Computed values

Ge2 Hf1 Ta1 V2 [No. 99] / DFT-HSE06 (remark: without LO-TO splitting) / highest phonon wavenumber at q = 0 (without LO–TO splitting): 350 cm⁻¹
Ba4 P2 Pd1 [No. 122] / r2SCAN+rVV10 / hole effective mass in the ab plane: 0.76 m_e / effective mass of holes in the c direction: 0.16 m_e
Ga2 O5 Pb1 [No. 63] / r2SCANh / magnetic moment per atom: 0.00 μB/atom
Hg2 Mg1 S3 [No. 36] / r2SCAN+rVV10 and r2SCAN (remark: signs depend on the cell's orientation) / e$_{15}$ component of the piezoelectric stress tensor: -0.35 C/m² / e$_{24}$ component of the piezoelectric stress tensor: -0.33 C/m² / e$_{31}$ component of the piezoelectric stress tensor: -0.40 C/m² / e$_{32}$ component of the piezoelectric stress tensor: -0.42 C/m² / e$_{33}$ component of the piezoelectric stress tensor: 0.60 C/m²
VCrB3 [Cmcm] / DFT-r2SCAN (remark: metallic, and in good metals electrons carry most of the heat) / B/G: 1.15 / longitudinal elastic wave velocity (v$_l$): 10.1 km/s / shear wave velocity: 6.41 km/s / mean sound speed: 7.05 km/s / Debye temp.: 1040 K / κ$_{ph}$,min: 3.1 W/(m·K)
glassy TiO$_2$-ZrO$_2$-SiO$_2$ (33 mol% ZrO$_2$ and 32 mol% SiO$_2$, balance TiO$_2$) / r2SCAN+rVV10 (remark: a learned potential made the glass) / material density: 3.830 g/cc / modulus of elasticity in tension: 105.333 GPa / average number of nearest neighbors per cation: 5.215 / avg. bond length: 1.930 Å / formation energy: -3.277 eV per atom
F6 Na2 Ti1 [No. 162] / DFT-PBEsol / polycrystalline shear modulus in the Voigt-Reuss-Hill approximation: 25.16 GPa / aggregate Young's modulus Y (VRH): 64.14 GPa / stiffness matrix element C11: 73.63 GPa / stiffness matrix element C12: 27.48 GPa / stiffness matrix element C13: 36.58 GPa
Ge2 Mn1 Na2 Se6 [No. 140] / DFT-PBEsol / spin magnetic moment μ$_S$ on the manganese atom: 4.04 μ_B
CaSO$_4$(001) [Cmcm] with a BaAg$_5$(11-21) [P6/mmm] overlayer / r2SCAN+rVV10 (remark: this method failed a lab check: work of separation) / ideal work of separation: 0.438 J m-2
Fe2 Ni1 Sn1 [No. 216] / DFT-r2SCAN / lowest zone-center optical phonon frequency (negative if imaginary): 189.1 cm⁻¹
C12H10Cl2HgN2O4 [P-1] / r2SCAN and r2SCAN+rVV10 / static dielectric constant κ: 4.9
As2 Ca2 K1 Rb1 [No. 99] / DFT-r2SCAN / formation energy from the elements: -1.04 eV per atom
Ag1 Cl2 Cs1 [No. 63], vanadium substituting for Ag, optimal growth conditions for forming the defect / r2SCAN+rVV10 with HSE06 band edges (remark: further charges may be stable) / formation energy (E$_F$ = E$_g$/2): 2.24 eV
Hg1 Mg1 S2 [No. 166] / PBEsol+D3(BJ) / lowest zone-center optical phonon frequency (negative if imaginary): 79.39 cm⁻¹ / orientationally averaged electronic relative permittivity ε$_r$,∞: 6.245 / long-wavelength refractive index n$_∞$ averaged over polarisation directions: 2.499 / signed birefringence (n$_ε$ − n$_ω$): 0.940
Al5 In1 P6 [No. 21] / DFT-PBEsol / incompressibility: 83 GPa
Al2 Ti3 Zn1 [No. 65] / DFT-r2SCAN / shear elastic modulus: 76.3 GPa / modulus of elasticity in tension: 187 GPa / ν: 0.23 / D$_{calc}$: 4.55 g/cc / modulus of hydrostatic compression: 114 GPa / universal anisotropic index: 1.1
Ti3Si [P42/n] / DFT-r2SCAN (remark: without LO-TO splitting) / highest phonon wavenumber at q = 0 (without LO–TO splitting): 400 cm⁻¹
K6Cu2O5 [C2/m] / r2SCAN+U / electric field gradient (EFG) V$_{zz}$ at copper nuclei: 2.06 ×10²¹ V/m² / quadrupole asymmetry parameter for copper: 0.32 / abs(C$_Q$) for Cu: 11.0 MHz / highest Cu NQR frequency: 5.58 MHz
K2Au2USe4 [C2/m] / r2SCAN+rVV10 / effective hole mass parallel to b: 0.36 m_e / hole effective mass along [100]: 2.6 m_e
Fe1 P1 V1 [No. 62] / DFT-r2SCAN / Fe–P nearest-neighbor distance: 2.19 Å / V–P nearest-neighbor distance: 2.45 Å
CuAlBr4 [P-42c], Se on Br's site / r2SCAN+rVV10 with HSE06 band edges (remark: further charges may be stable) / ZPL of the conduction-band-to-defect transition (initial charge state 0): 2.11 eV / reorganisation energy λ for electron capture by a centre of charge 0: 0.26 eV / mean phonon energy of the q → q − 1 electron-capture transition with q = 0: 43 meV / lower-bound Huang-Rhys factor for capture of an electron by the defect with charge 0: 6.0 / classical nonradiative multiphonon (NMP) barrier for electron capture in charge state 0: 3.33 eV / emission peak energy for radiative electron capture in charge state 0: 1.85 eV
LiBr(100) [Fm-3m] grown on GaSb(100) [F-43m] / r2SCAN+rVV10 with HSE06 band edges / valence band offset ΔE$_v$ (positive if lower in the substrate): -3.31 eV / conduction band offset ΔE$_c$ (positive if lower in the substrate): 2.20 eV
Gd2 O5 S2 Ti2 [No. 139] / DFT-r2SCAN / Ti–O nearest-neighbor distance: 1.80 Å / Gd–O nearest-neighbor distance: 2.46 Å / Gd–S nearest-neighbor distance: 2.82 Å
SrZn2Ge2 [P4/nmm], (100) surface, 4.3 Å film / DFT (LDA) / E$_{vac}$ − E$_F$: 3.95 eV
amorphous Al47Si37Y16 oxynitride with 5% N / DFT-r2SCAN (remark: a learned potential made the glass) / formation energy: -3.050 eV per atom
F2 Na2 O8 Si1 U2 [No. 141] / DFT-r2SCAN / calculated direct gap E$_g$,dir with spin-orbit coupling included: 2.12 eV
C$_{10}$H$_{14}$N$_8$O$_2$ [No. 2] / r2SCAN+rVV10 / VB1–VB2 splitting: 0.83 eV
Hf1 In3 Mg2 [No. 65] / DFT-r2SCAN / average partial charge on magnesium by Bader partitioning: 1.49 e / average partial charge on hafnium by Bader partitioning: 0.66 e / average partial charge on indium by Bader partitioning: -1.21 e
Ag1 In1 S2 [No. 33], V$_{\mathrm{S}}$, 4a site at x = 0.09, y = 0.13, z = 0.38, growth conditions giving the lowest defect formation energy / r2SCAN with HSE06 band edges / formation energy (E$_F$ = E$_g$/2): 1.35 eV
Au2 Si2 Sr1 [No. 139] / PBEsol + spin-orbit coupling / superconducting gap parameter Δ: 0.062 meV / London penetration depth λ$_L$: 44 nm / coherence length: 2000 nm / electronic specific heat coefficient γ including electron-phonon enhancement: 5.3 mJ/(K² mol of formula units) / density of states at the Fermi level for both spins: 0.31 per eV per atom / free-carrier plasma frequency: 5.4 eV
As1 Cd2 I1 [No. 122] / r2SCAN+rVV10 / calculated band gap E$_g$: 1.11 eV
Co4 Cu1 Sc5 [No. 123] / PET-OMat-S (machine-learned potential) / incompressibility: 106 GPa